According to r2SCAN meta-GGA, orthorhombic Ni<sub>2</sub>Co (space group Immm) has a formation energy of the most stable exchange antisite pair of 0.15 eV.

At the r2SCAN with spin–orbit coupling level, monoclinic USb<sub>2</sub>O<sub>6</sub> (space group C2/m) (remark: The undoped crystal's own electrons and holes change the coefficient by 10 μV/K or more up to 10¹⁸ per cm³ at 900 K, and the second set's often at heavier doping and lower temperature too. Those values hang on the gap, and on giving electrons and holes the same relaxation time. r2SCAN usually makes a gap too narrow. HSE06 gives these bands a gap of 2.43 eV) shows an intrinsic electron or hole concentration at 900 K of 4.5e+17 per cm³.

At the r2SCAN with spin–orbit coupling level, trigonal CdMgTe<sub>2</sub> (space group P3m1) (remark: The undoped crystal's own electrons and holes change the coefficient by 10 μV/K or more up to 10¹⁸ per cm³ at 900 K, and the second set's often at heavier doping and lower temperature too. Those values hang on the gap, and on giving electrons and holes the same relaxation time. r2SCAN usually makes a gap too narrow. HSE06 gives these bands a gap of 1.52 eV) shows an undoped Seebeck coefficient α at 600 K (scattering rate ∝ DOS) of -791 μV K⁻¹ and an undoped Seebeck coefficient α at 900 K (scattering rate ∝ DOS) of -550 μV K⁻¹.

At the r2SCAN meta-GGA level, ZrTaC (space group P3m1) shows a volume-normalised absorption cross-section of a small spherical particle in water over 400–700 nm of 13 μm²/μm³ and a volume-normalised absorption cross-section of a small spherical particle in water over 700–1350 nm of 5.7 μm²/μm³.

According to r2SCAN meta-GGA, sillenite-type Bi<sub>12</sub>GeO<sub>20</sub> has a pressure shift rate of the highest-frequency vibrational mode of 6.3 cm-1/GPa, a −∂ln ν/∂ln V for the topmost phonon mode of 0.56, a minimum mode Grüneisen parameter for frequencies at or above 50 cm-1 of 0.13 and a B of 63 GPa. In experiments on it, the bulk modulus is 63.3 GPa.

At the r2SCAN+rVV10 level, SbAs3 (space group R-3m) shows a calculated E<sub>gap</sub> of 0.0 eV.

At the PET-OMat-S (machine-learned potential) level, tetragonal ZnPdTi<sub>2</sub> (space group I4/mmm) shows a lowest optical-branch frequency at the BZ center (negative for an imaginary mode) of 133.7 1/cm.

At the r2SCAN with spin–orbit coupling level, orthorhombic Ir<sub>5</sub>CoMo<sub>2</sub> (space group Amm2) shows a MCA constant of 0.58 MJ/m³ and an E<sub>MAE</sub> of 0.41 meV per magnetic atom.

At the r2SCAN+D4 level, orthorhombic NbTe<sub>3</sub> (space group Cmcm) shows an exfoliation energy per unit area of 24.1 meV/Å² and an E<sub>exf</sub> (no vdW term) of 9.81 meV/Å².

According to r2SCAN+U, trigonal CrCdKF<sub>6</sub> (space group P-31c) has a net magnetization of 0.24 T.

At the r2SCAN+DMFT at 600 K with a fixed double counting level, WC-type ruthenium monoboride shows a magnetic-ion character at the poorer band edge in DMFT, set to 0 if gapless or if a wide band determines the gap of 0.00 %.

At the r2SCAN+rVV10 level, rhombohedral C<sub>22</sub>H<sub>28</sub>Cl<sub>6</sub>O<sub>9</sub> (space group R3m) shows an energy separation between the two highest valence bands of 0.00 eV.